Calculated properties

Formula  Theory  Electron barrier from the first layer into the second [eV]  Hole barrier from the first layer into the second [eV]  Computed first layer's gap [eV]  Computed second layer's gap [eV]
GaAs/AlGaAs (75% Al) heterostructure, coherently strained to (110)-oriented GaAs  HSE06 with spin–orbit coupling  0.219  0.431  1.304  1.954
ZnSSe (87.5% Se)/CdMgS (12.5% Cd) heterostructure, coherently strained to (110)-oriented GaAs  HSE06 with spin–orbit coupling  0.383  1.337  2.336  4.055